First-principles data

We ran r²SCAN+D4 on Al2SiS2 [P-3m1] and found that its volume is 21.7 Å³ per atom.
When LiIn2PaSe4 [P2/m, no. 10] is calculated with r²SCAN+rVV10, the volume is 26.7 Å³ per atom.
We ran DD-RSH-CAM on interstitial H in MgCdTe2 [I-42d] and found that its transition level above valence band (+1/-1) is 1.58 eV and its transition level below conduction band (+1/-1) is 1.40 eV.
When SrLaPt [Pmmn, no. 59] is calculated with r²SCAN+rVV10, the states at the Fermi level per eV per atom of its element (Sr 4d) is 0.69, the states at the Fermi level per eV per atom of its element (La 5d) is 0.82, the states at the Fermi level per eV per atom of its element (La 4f) is 0.083 and the states at the Fermi level per eV per atom of its element (Pt 5d) is 0.057.